Simulation summary

compound, space group, method, result
Rb2CuCl2Br2, Cmce, PET-OMat-S (machine-learned potential), unit cell volume (Z = 4) 899.4 Å³
LaBiTc₂O₁₀, "P1, triclinic", r2SCANh, unit cell volume (Z = 2) 440.2 Å³; volume per atom 15.72 Å³
VW, "Pm3̄m, cubic", MACE-MPA-0 (machine-learned potential), unit cell volume 29.40 Å³; number of formula units Z 1
BaCu₂Se₂, "Pnma, orthorhombic", r2SCAN meta-GGA, unit cell volume (Z = 4) 433.6 Å³
MgNb₂H₆, "R3̄m, rhombohedral", r2SCAN meta-GGA, unit cell volume (hexagonal axes) 213.6 Å³; number of atoms in the cell 27; volume per atom 7.910 Å³
TaWSn₂S₈, "P3m1, trigonal", HSE06+D3(BJ), unit cell volume (12 atoms) 231.9 Å³; volume per atom 19.33 Å³
NaTbTe₂, "R3̄m, rhombohedral", MACE-MPA-0 (machine-learned potential), unit cell volume (hexagonal axes) 390.9 Å³; number of formula units Z 3; volume per atom 32.57 Å³
Ca₄CdAg₃, "Im3̄m, cubic", r2SCAN meta-GGA, unit cell volume 411.7 Å³; number of formula units Z 2
Aurivillius-phase SrBi2Ta2O9, Cmc21, r2SCAN meta-GGA, unit cell volume (56 atoms) 775.6 Å³
CuClF, Pmmn, r2SCAN+rVV10, unit cell volume (Z = 2) 103.9 Å³
AgScTe₂, "I4̄2d, tetragonal", DFT (PBEsol), unit cell volume 523.3 Å³; number of atoms in the cell 16
ZnB₂C₂, "Pnnm, orthorhombic", r2SCAN meta-GGA, unit cell volume (10 atoms) 92.00 Å³; volume per atom 9.200 Å³
Gd₃Au₅O₁₂, "C2/c, monoclinic", r2SCAN meta-GGA, unit cell volume 1076 Å³; number of formula units Z 4
Mo₄SiC₂P, "P6̄m2, hexagonal", r2SCAN meta-GGA, unit cell volume 102.1 Å³; number of formula units Z 1; volume per atom 12.76 Å³
BaNiWSnO₆, "F4̄3m, cubic", SevenNet-l3i5 (machine-learned potential), unit cell volume 532.1 Å³; number of formula units Z 4
Ni₁₅IrGe₄, "P4/mmm, tetragonal", r2SCAN meta-GGA, unit cell volume (20 atoms) 223.4 Å³